Task: estimate the r2SCAN meta-GGA result for BaNi3Cu2 [P6/mmm].
Answer: ⟨q_Bader⟩(Ba) 1.14 e, ⟨q_Bader⟩(Ni) -0.26 e and ⟨q_Bader⟩(Cu) -0.18 e

Task: estimate the r2SCAN meta-GGA result for Ti3Fe8Si [R3m].
Answer: ⟨q_Bader⟩(Ti) 1.31 e, ⟨q_Bader⟩(Fe) -0.43 e and ⟨q_Bader⟩(Si) -0.50 e

Q: What does r2SCAN meta-GGA give for tetragonal CeLaH₄ [P4/mmm]?
A: The ⟨q_Bader⟩(La) is 1.57 e, the ⟨q_Bader⟩(Ce) is 1.56 e and the ⟨q_Bader⟩(H) is -0.78 e.

Q: What does r²SCAN+rVV10 give for tetragonal ordered CaSe₀.₇₅S₀.₂₅ [P4/mmm]?
A: The ⟨q_Bader⟩(Ca) is 1.50 e, the ⟨q_Bader⟩(Se) is -1.49 e and the ⟨q_Bader⟩(S) is -1.54 e.

Q: What does r²SCAN+rVV10 give for orthorhombic Bi₂Sr₅As [Pnma]?
A: The ⟨q_Bader⟩(Sr) is 1.30 e, the ⟨q_Bader⟩(Bi) is -2.05 e and the ⟨q_Bader⟩(As) is -2.10 e.

Q: What does r2SCAN meta-GGA give for monoclinic IrRu₅V₄ [C2/m]?
A: The ⟨q_Bader⟩(V) is 1.18 e, the ⟨q_Bader⟩(Ru) is -0.71 e and the ⟨q_Bader⟩(Ir) is -1.17 e.

Q: What does r2SCAN meta-GGA give for orthorhombic Rh₂Ni₂GeSi [Pmc2₁]?
A: The ⟨q_Bader⟩(Ni) is -0.16 e, the ⟨q_Bader⟩(Rh) is -0.36 e, the ⟨q_Bader⟩(Ge) is 0.29 e and the ⟨q_Bader⟩(Si) is 0.75 e.

Q: What does r2SCAN meta-GGA give for tetragonal Pd₂NiY₃ [P4/mmm]?
A: The ⟨q_Bader⟩(Y) is 1.60 e, the ⟨q_Bader⟩(Ni) is -1.56 e and the ⟨q_Bader⟩(Pd) is -1.61 e.

Task: estimate the r2SCAN meta-GGA result for tetragonal Zn₅AgNi₄ [P4/mmm].
Answer: ⟨q_Bader⟩(Ni) -0.24 e, ⟨q_Bader⟩(Ag) -0.20 e and ⟨q_Bader⟩(Zn) 0.23 e

Task: estimate the r2SCAN meta-GGA result for tetragonal In₉MgY₂ [P4/mmm].
Answer: ⟨q_Bader⟩(Y) 1.47 e, ⟨q_Bader⟩(Mg) 1.50 e and ⟨q_Bader⟩(In) -0.49 e

Task: estimate the r2SCAN meta-GGA result for MoO3 [P4/nmm].
Answer: ⟨q_Bader⟩(Mo) 2.90 e and ⟨q_Bader⟩(O) -0.97 e

Task: estimate the r2SCAN meta-GGA result for tetragonal Bi₂AuPd₂ [P4/mbm].
Answer: ⟨q_Bader⟩(Pd) -0.35 e, ⟨q_Bader⟩(Au) -0.38 e and ⟨q_Bader⟩(Bi) 0.54 e